First-principles data

Calculations on NiPd3 (Pm-3m) with r²SCAN yield a density of 11.20 g/cm³, an energy above competing phases of 51 meV/atom, a cohesive energy of 4.21 eV/atom and a states at Fermi level of 1.29 per eV per atom.
Calculations on Zr6RhP2 (P-62m, #189) with r²SCAN yield a reflectance (450 nm) of 53 %, a reflectance (550 nm) of 58 %, a reflectance (633 nm) of 57 % and a reflectance (650 nm) of 59 %.
Calculations on CsKAsP2 (Fmmm, #69) with HSE06 yield a theoretical band gap of 1.3 eV.
Calculations on Cu3GeSe4 (I-42m, #121) with r²SCAN yield a states at the Fermi level per eV per atom of its element (Cu 3d) of 0.56, a states at the Fermi level per eV per atom of its element (Ge 4s) of 0.012, a states at the Fermi level per eV per atom of its element (Ge 4p) of 0.047 and a states at the Fermi level per eV per atom of its element (Se 4p) of 0.57.